First-principles data

- TiRh4 (I4/m): HSEsol density of states within about 0.2 eV of the Fermi level 0.444 states/eV per atom
- SrRu2O6 (P-31m, no. 162), (10-10) biaxial strain, ε = +1.6%: PBEsol lowest optical phonon at the zone centre (negative if imaginary) 102.4 cm⁻¹